Calculated properties

AlHg2CuS4 in I-4 by B1WC -> calculated VBM–CBM gap 1.2 eV
Rh2TaYSb2 in Pmn21 by r²SCAN -> calculated VBM–CBM gap 1.0 eV
AlCoIrTi in P4mm, (110) facet, 8.5 Å thick film by HSE06 -> calculated VBM–CBM gap 0.0 eV
Ga3ScN4 in Cm by DD-r2SCANH with spin-orbit coupling -> calculated VBM–CBM gap 3.8 eV